DFT results

When Pd5PtCu4 in P2/m is calculated with DFT (PBEsol), the volume of the unit cell (10 atoms) is 134.6 Å³.
When NaLiBi2O6 in #14 is calculated with HSE06 hybrid DFT, the cell volume V is 497.2 Å³ and the number of formula units Z is 4.
When B1 chromium nitride is calculated with DFT (PBEsol) (remark: not the ground state), the cell volume V (8 atoms) is 66.24 Å³.
When Sn2GeSi in #115 is calculated with PBE+D3, the volume of the unit cell (4 atoms) is 114.0 Å³.
We ran DFT (PBEsol) on hafnium diantimonide (HfSb2) in #139 and found that its conventional cell volume is 132.9 Å³, its number of atoms in the cell is 6 and its volume per atom is 22.15 Å³.
When BaRuGa6 in #123 is calculated with r2SCAN meta-GGA, the unit-cell volume is 160.3 Å³ and the number of atoms in the cell is 8.
We ran DFT (PBEsol) on NdThOs3Si3 in #129 and found that its unit cell volume (16 atoms) is 290.7 Å³.
We ran r²SCAN+U on ZnFeVO5 in #15 and found that its cell volume V (Z = 4) is 388.5 Å³.
We ran MACE-MPA-0 (machine-learned potential) on potassium chromium trifluoride (KCrF3) in #140 (remark: doubtful: it relaxed to a cell whose proportions differ from the given one's by over 8%) and found that its cell volume V (Z = 4) is 302.8 Å³.
When Sr3FeO5 in Immm is calculated with r²SCAN+U, the conventional cell volume (Z = 2) is 256.9 Å³ and the volume per atom is 14.27 Å³.
When SrCuN in C2/c is calculated with r2SCAN meta-GGA, the volume of the unit cell (36 atoms) is 647.6 Å³ and the volume per atom is 17.99 Å³.
When Pd2GaSi in #194 is calculated with r2SCAN meta-GGA, the unit cell volume is 122.2 Å³ and the number of formula units Z is 2.
We ran SCAN on FeSi-type osmium monosilicide in #198 and found that its unit cell volume is 105.3 Å³ and its number of atoms in the cell is 8.
We ran r2SCAN meta-GGA on BaGeO2(SO4) in #2 and found that its unit-cell volume is 1049 Å³ and its number of atoms in the cell is 72.
We ran r2SCAN meta-GGA on BaVNiP2 in #119 and found that its volume of the unit cell (Z = 2) is 194.8 Å³.
When BaCa2Bi2O7 in #139 is calculated with r2SCAN meta-GGA, the unit cell volume is 383.0 Å³, the number of formula units Z is 2 and the volume per atom is 15.96 Å³.